First-principles data

ScZr2N3 (space group Immm) by r2SCAN meta-GGA -> elastic constant (C44) 157 GPa, elastic constant (C55) 197 GPa, elastic constant (C66) 157 GPa
NaZn2Ta2F15 (space group R-3c) by r2SCAN meta-GGA -> formation energy -3.17 eV/atom
TaSe (space group R-3m) by r2SCAN+rVV10 -> exfoliation energy 24.2 meV/Å², exfoliation energy without the dispersion term 4.07 meV/Å²
Cd3ZnS3Te (space group Amm2) by DFT-LDA (remark: doubtful: it includes the strain energy of another functional's geometry) -> formation energy -0.43 eV/atom